## orthorhombic Ho3ReB7 in Cmcm
r²SCAN results
shortest B–B distance: 1.76 Å
minimum Re–B interatomic distance: 2.33 Å
minimum Ho–B interatomic distance: 2.63 Å